{"compound": "Mn3Pb", "space_group": "P63/mmc", "method": "DFT-LDA", "remark": "another spin order may be lower", "total spin moment per formula unit [μB]": 5.26}
{"compound": "SrTiPd2Bi2", "space_group": "R3m", "method": "r2SCAN meta-GGA", "total magnetic moment [μB per formula unit]": 0.00}
{"compound": "MnFeBaP2", "space_group": "I-4m2", "method": "HSE06 hybrid DFT", "magnetic moment [μB/formula unit]": 4.00}
{"compound": "VCo3", "space_group": "P63/mmc", "method": "BLYP", "magnetic moment [μB/formula unit]": 0.00}
{"compound": "Mn6WNb", "space_group": "P3m1", "method": "r2SCAN meta-GGA", "net magnetic moment [μB per formula unit]": 0.00}
{"compound": "C28H24Cl2CuN16O8", "space_group": "P-1", "method": "r2SCAN+rVV10", "total magnetic moment [μB per formula unit]": 1.00}
{"compound": "Pd2CaH2", "space_group": "P6/mmm", "method": "r2SCAN meta-GGA", "total magnetic moment [μB per formula unit]": 0.00}
{"compound": "CdZnBeSe3", "space_group": "C2221", "method": "r2SCAN+rVV10", "magnetic moment per formula unit [μB]": 0.00}
{"compound": "Mg7Sb10O18Br8", "space_group": "P-1", "method": "r2SCAN+U+rVV10", "total magnetic moment per formula unit [μB]": 0.00}
{"compound": "AlSiS", "space_group": "R-3m", "method": "r2SCAN+D4", "total spin moment [μB per formula unit]": 0.00}
{"compound": "Ca2MnAs2", "space_group": "Cmc21", "method": "r2SCAN meta-GGA", "net magnetic moment [μB/formula unit]": 0.00}
{"compound": "HfZr2C2", "space_group": "C2/m", "method": "r2SCAN meta-GGA", "magnetic moment [μB per formula unit]": 0.00}
{"compound": "Nb2TiMg", "space_group": "Pm", "method": "r2SCAN meta-GGA", "total spin moment [μB/formula unit]": 0.00}
{"compound": "MnScC2", "space_group": "R-3m", "method": "DFT (PBEsol)", "remark": "another spin order may be lower", "net magnetic moment per f.u. [μB]": 1.78}
{"compound": "LiAlO2", "space_group": "P41212", "method": "DFT (PBE)", "total magnetic moment per formula unit [μB]": 0.00}
{"compound": "Ag3V", "space_group": "Pm-3m", "method": "DFT-LDA", "remark": "another spin order may be lower", "net magnetic moment [μB per formula unit]": 3.36}
{"compound": "Nb3ScO9", "space_group": "P21/m", "method": "r2SCAN meta-GGA", "total magnetic moment [μB per formula unit]": 0.00}
{"compound": "CrHg2O4", "space_group": "I4/mmm", "method": "revPBE+U", "remark": "another spin order may be lower", "magnetic moment per formula unit [μB]": 1.53}
{"compound": "AgCs3F7", "space_group": "P4/mbm", "method": "r2SCAN meta-GGA", "magnetic moment [μB per formula unit]": 1.00}
{"compound": "LuSbO4", "space_group": "C2/c", "method": "r2SCAN+rVV10", "magnetic moment per formula unit [μB]": 0.00}
{"compound": "CdTl3SbO4", "space_group": "P-1", "method": "r2SCAN+rVV10", "magnetic moment [μB per formula unit]": 0.00}
{"compound": "LaGaHf2O6", "space_group": "Pmc21", "method": "r2SCAN meta-GGA", "total magnetic moment [μB per formula unit]": 0.00}
{"compound": "CaTc2Ge2", "space_group": "C2/m", "method": "DFT (PBEsol)", "magnetic moment [μB/formula unit]": 0.00}
{"compound": "InNaTeSe", "space_group": "Fmmm", "method": "r2SCAN+rVV10", "magnetic moment per formula unit [μB]": 0.00}
{"compound": "elpasolite CuKCs2F6", "method": "SCAN", "remark": "other calculations of this phase find no net moment", "total spin moment [μB per formula unit]": 2.00}
{"compound": "AlCd2CuTe4", "space_group": "I-42m", "method": "HSE06+D3", "total magnetic moment [μB per formula unit]": 0.00}
{"compound": "Y2Co3RuP4", "space_group": "C222", "method": "HSE06 hybrid DFT", "remark": "another spin order may be lower", "net moment [μB/formula unit]": 2.45}
{"compound": "V6O13", "space_group": "C2/m", "method": "BLYP", "total magnetic moment [μB per formula unit]": 4.00}
{"compound": "4H-SnS2", "method": "r2SCAN+rVV10", "net moment [μB/formula unit]": 0.00}
{"compound": "LiSbF6", "space_group": "R-3", "method": "r2SCAN meta-GGA", "total spin moment [μB/formula unit]": 0.00}
{"compound": "Mn7O12P", "space_group": "I41/acd", "method": "r2SCAN+U", "total magnetic moment [μB/formula unit]": 30.0}
{"compound": "PdNa2P2", "space_group": "Cmcm", "method": "r2SCAN+rVV10", "net moment per formula unit [μB]": 0.00}